Crystal & Space group & Method & Result \\
\hline
SnCsIBr$_2$ perovskite & P4/mmm & PET-OMat-S (machine-learned potential) & cell volume V (5 atoms) 219.9 Å³ \\
tetragonal CuPt$_4$Ir$_3$ & P4/mmm & HSE03 & conventional cell volume (8 atoms) 114.9 Å³ \\
tetragonal VZr$_2$Ge$_3$Sb$_3$ & P4/nmm & r2SCAN meta-GGA & conventional cell volume 358.6 Å³; number of atoms in the cell 18 \\
hexagonal AlV$_2$TiC$_2$ & P6$_3$/mmc & MACE-MPA-0 (machine-learned potential) & volume of the conventional unit cell (Z = 2) 136.0 Å³ \\